First-principles data

| Compound | Space group | Method | Result |
|---|---|---|---|
| LaCuGa3 | I4mm | r2SCAN meta-GGA | cell volume V (10 atoms) 190.5 Å³ |
| Bi2K4O5 | P-1, no. 2 | r2SCAN meta-GGA | cell volume V 453.9 Å³; number of formula units Z 2 |
| InF3 | R-3c | r2SCAN meta-GGA | cell volume V (hexagonal axes, Z = 6) 350.5 Å³; volume per atom 14.60 Å³ |
| BaNi2Ga5 | Immm | r2SCAN meta-GGA | cell volume V (Z = 2) 290.5 Å³ |